{"compound": "Fr2PoI4Br2", "space_group": "I4/mmm", "method": "r²SCAN+rVV10", "net magnetic moment [μB per formula unit]": 0.00}
{"compound": "BiNbO4", "space_group": "P2/c", "method": "DFT-r2SCAN", "net magnetic moment [μB per formula unit]": 0.00}